Computed values

r2SCAN+rVV10 run on InGaSb2(100) [P-4m2] [zincblende (110)] on Ga2AsP(112) [P-4m2] [zincblende (110)] finished: work of separation per unit area = 0.737 J m⁻², d_min (film–substrate) = 2.41 Å, interfacial dipole = -0.365 eV
PBEsol run on Ti2TaAl9 in Fmmm, no. 69 finished: lowest Γ-point phonon frequency excluding acoustic modes (imaginary reported as negative) = 109.9 cm-1, electron-phonon mass enhancement parameter λ = 0.142, 300 K electron mean free path = 15.96 nm
r2SCAN run on Pd2ZnSi in Cmcm, no. 63 finished: reflectance at 450 nm = 51 %, reflectance at 550 nm = 57 %, reflectance at 633 nm = 57 %, reflectance at 650 nm = 57 %
HSE06 run on CaCoF4 in Cmmm, no. 65 finished: highest Co on-site moment magnitude within atom-centered spheres = 2.65 Bohr magnetons
HSE06 run on Ba2AuSb in Fm-3m, +4.5% biaxial strain in the (001) plane, other dimensions held finished: calculated lowest direct bandgap = 1.381 eV
r2SCAN run on sodium yttrium oxide in C2/c, no. 15 finished: bulk-to-shear modulus ratio = 1.57, vl = 6.53 km/s, S-wave velocity VS = 3.83 km/s, Debye-averaged speed of sound = 4.25 km/s, θ_Debye = 530 K, minimum lattice contribution to the thermal conductivity = 1.4 W/(m·K)
r2SCAN run on Y3Ni2 in R-3, no. 148 finished: zz component of the Ni electric-field-gradient tensor in its principal axis system = -4.04 ×10²¹ V/m², Ni-site field-gradient asymmetry parameter = 0.70, absolute value of eQV_zz/h at the nickel nucleus = 15.8 MHz, Ni NQR frequency ν_NQR (highest line) = 8.54 MHz
r2SCAN run on Fe5Co6Ga in Immm (remark: metallic, and in good metals electrons carry most of the heat) finished: bulk-to-shear modulus ratio = 1.73, vl = 6.51 km/s, S-wave velocity VS = 3.72 km/s, Debye-averaged speed of sound = 4.13 km/s, θ_Debye = 546 K, minimum lattice contribution to the thermal conductivity = 1.5 W/(m·K)
r2SCAN run on NbMnGe in P-62m, no. 189 finished: volume-specific absorption cross-section σ_abs/V of a small sphere in H₂O (400–700 nm) = 14 μm²/μm³, volume-specific absorption cross-section σ_abs/V of a small sphere in H₂O (700–1350 nm) = 4.4 μm²/μm³
r2SCAN+rVV10 run on Cr2TiTe4 in C2/m, no. 12 finished: phonon band center = 143 cm-1, TD derived from the average phonon frequency = 274 K, widest gap in the phonon density of states = 36 cm-1, zero-point vibrational energy (ZPVE) = 26.6 meV atom⁻¹, constant-volume specific heat (Cv, 298 K) = 0.252 J/g·K
r2SCAN run on Sr2Pd3In in P63/mmc, no. 194 finished: number of electrons in occupied 4d states per Pd atom = 9.5, band center ε_4d − EF of occupied Pd states = -2.88 eV, number of electrons in occupied 5s states per In atom = 1.4, band center ε_5s − EF of occupied In states = -5.73 eV, number of electrons in occupied 5p states per In atom = 2.4, band center ε_5p − EF of occupied In states = -2.59 eV
PET-OMAD-S (machine-learned potential) run on Cd5Se4Te in R3m finished: bulk modulus B = 49 GPa
r2SCAN+U run on Ca2CoHfO6 in P21/c, no. 14 finished: d ln M/d ln V = 1.83, bulk modulus = 182 GPa
r2SCAN with HSE06 band edges run on GaAlP2 in I-42d, no. 122, oxygen on the phosphorus site, in the growth limit that most favours this defect finished: defect formation energy at the valence band maximum (q = +1) = 1.47 eV, defect formation energy at the valence band maximum (q = -1) = 4.49 eV
r2SCAN run on Na2BaSiO4 in I-42m, no. 121 finished: absolute value of eQV_zz/h at the barium nucleus = 50.7 MHz, Ba NQR frequency ν_NQR (highest line) = 25.4 MHz, zz component of the Si electric-field-gradient tensor in its principal axis system = 0.32 ×10²¹ V/m², Si-site field-gradient asymmetry parameter = 0.00, zz component of the O electric-field-gradient tensor in its principal axis system = 3.87 ×10²¹ V/m², O-site field-gradient asymmetry parameter = 0.35
r2SCAN+rVV10 run on Sn4AsTe2Se in P2/m finished: C44 = 42.4 GPa, C55 = 39.5 GPa, C66 = 28.3 GPa, C15 = -15.6 GPa, C25 = 17.5 GPa, C35 = -0.5 GPa
r2SCAN with HSE06 band edges run on SrSc2S4 in Pnma, no. 62, scandium vacancy, growth environment most conducive to this defect, lattice site 4c (0.06, 0.25, 0.39) (remark: further charges may be stable) finished: energy of defect formation with the Fermi level at the gap centre = 1.95 eV
r2SCAN run on GeTa3(PO4)6 in R3 finished: net magnetization = 0.025 T
r2SCAN+U run on Sr3CoInO6 in R-3c finished: strontium phonon band centre = 152 cm-1, cobalt phonon band centre = 329 cm-1, indium phonon band centre = 177 cm-1, oxygen phonon band centre = 402 cm-1
HSE06 run on zinc-blende ZnS, sodium on the zinc site neighboring a zinc vacancy (remark: the host may rearrange around Na_Zn–v_Zn(0); Na_Zn–v_Zn can rearrange into a lower defect) finished: M_tot (q = 0) = 1 Bohr magnetons
r2SCAN+rVV10 run on FeIn2Te3Se in P1, no. 1 finished: TMF = 39 K, Curie-Weiss temperature θCW = -74 K, magnon band width = 7.3 meV, maximum magnon propagation speed = 6.2 km/s
r2SCAN+U+rVV10 run on K3Fe2Cl9 in P-3m1, no. 164 finished: mean atomic spin moment of iron including its induced spin density = 5 Bohr magnetons
r2SCAN+U+rVV10 run on CrGe2F6 in C2/c, no. 15 (remark: elastically unstable) finished: C44 = -6.3 GPa, C55 = 6.1 GPa, C66 = 4.1 GPa, C15 = -0.4 GPa, C25 = 1.4 GPa, C35 = 3.5 GPa
HSE06 run on GaAlNP in Pmc21, no. 26 finished: calculated bandgap = 1.1 eV
r2SCAN+rVV10 run on C7H16N6O3 in P-1 finished: number of electrons in occupied 2p states per C atom = 2.6, centre of gravity of the occupied C 2p states with respect to the top of the valence band = -5.94 eV, number of electrons in occupied 1s states per H atom = 0.5, centre of gravity of the occupied H 1s states with respect to the top of the valence band = -7.04 eV, number of electrons in occupied 2p states per O atom = 4.9, centre of gravity of the occupied O 2p states with respect to the top of the valence band = -4.67 eV
mBEEF run on Cu3Au-type PdCu3, arsenic on the copper site, x_As = 16.7% finished: electronic density of states near the Fermi level (within about 0.4 eV) = 0.355 states/eV per atom
r2SCAN run on Zr8C4O in P-4m2, no. 115 finished: volume-specific absorption cross-section σ_abs/V of a small sphere in H₂O (400–700 nm) = 18 μm²/μm³, volume-specific absorption cross-section σ_abs/V of a small sphere in H₂O (700–1350 nm) = 7.0 μm²/μm³
r2SCAN+rVV10 run on Co3IrSe8 in C2/m, no. 12 finished: number of electrons in occupied 3d states per Co atom = 7.7, band center ε_3d − EF of occupied Co states = -1.63 eV, number of electrons in occupied 5d states per Ir atom = 7.6, band center ε_5d − EF of occupied Ir states = -2.98 eV, number of electrons in occupied 4p states per Se atom = 4.3, band center ε_4p − EF of occupied Se states = -3.49 eV
HSE06 run on SrTiO3 glass, interstitial copper (remark: this method missed its lab check; a learned potential made the glass) finished: standard deviation of the vertical +3 → +2 trap level above the valence band edge, taken over sites = 0.23 eV, standard deviation of the vertical +2 → +1 trap level above the valence band edge, taken over sites = 0.55 eV, standard deviation of the vertical +1 → +2 trap level above the valence band edge, taken over sites = 0.34 eV
r2SCAN+rVV10 run on Nb(110) on Sr2TiO4(001) (K2NiF4 structure) (remark: this method failed a lab check: a work of adhesion's change between two substrates) finished: interface separation energy = 1.37 J m⁻², effective work of adhesion min(W_sep, 2γ_metal) = 1.37 J m⁻², θc = 117 °
r2SCAN run on LaPd4In3 in R-3m, no. 166 finished: plasma frequency ωp = 5.32 eV, vF,rms = 6.70 ×10⁵ m/s, product of resistivity and mean free path = 12.4 ×10⁻¹⁶ Ω m², lowest Drude plasma frequency = 3.85 eV, ωp,max = 5.92 eV, ρλ along the most favorable axis = 10.0 ×10⁻¹⁶ Ω m²
r2SCAN run on Sr2ZnZrS5 in Cmc21, no. 36 finished: wavenumber ν̃ of the most intense IR line = 144 cm-1, maximum IR mode intensity = 1224 km/mol, combined IR intensity of all vibrational modes = 4508 km/mol, maximum polar-mode LO frequency ωLO = 360 cm-1